Task: estimate the DFT (r2SCAN) result for SrPt2Al2 [I4/mmm].
Answer: net moment 0.00 μB/formula unit

Task: estimate the DFT (r2SCAN) result for BaRhBiO6 [P-31c] (remark: another spin order may be lower).
Answer: total magnetic moment 2.00 μB per formula unit

Task: estimate the r²SCAN+rVV10 result for AgAuTe2 [P4/mmm].
Answer: magnetic moment per formula unit 0.00 μB

Task: estimate the DFT (r2SCAN) result for HfGeS [I4/mmm].
Answer: magnetic moment 0.00 μB per formula unit

Task: estimate the r²SCAN+rVV10 result for AlGeSi2Te [R-3m].
Answer: magnetic moment 0.00 μB/formula unit

Q: What does r²SCAN+rVV10 give for CeVSb3 [Pbcm]?
A: The total spin moment per formula unit is 0.4 μB.

Q: What does r²SCAN+rVV10 give for Be(NO3)F [I212121]?
A: The net moment is 0.00 μB/formula unit.

Task: estimate the DFT (r2SCAN) result for TiWN2 [Pnma].
Answer: magnetic moment per formula unit 0.00 μB

Q: What does r²SCAN+U give for SrNi(SeO4)2 [R-3]?
A: The magnetic moment per formula unit is 2.00 μB.

Q: What does DFT (r2SCAN) give for Pt3Si4 [Pnma]?
A: The magnetic moment is 0.00 μB per formula unit.

Q: What does r²SCAN+rVV10 give for V3TiS4Se4 [P-6m2] (remark: another spin order may be lower)?
A: The total magnetic moment is 2.82 μB/formula unit.

Task: estimate the r²SCAN+rVV10 result for CuZn5 [P-62m].
Answer: magnetic moment per formula unit 0.00 μB

Q: What does r²SCAN+rVV10 give for L12 CrNi3?
A: The net magnetic moment is 2.20 μB/formula unit.

Q: What does DFT (r2SCAN) give for Co6AlGe [P4/mmm]?
A: The magnetic moment is 9.18 μB/formula unit.

Task: estimate the DFT (r2SCAN) result for Sr8GaSn2 [C2/m].
Answer: total magnetic moment 0.00 μB/formula unit

Q: What does DFT (r2SCAN) give for Ta3VMo2 [P4/mmm]?
A: The total spin moment is 0.00 μB per formula unit.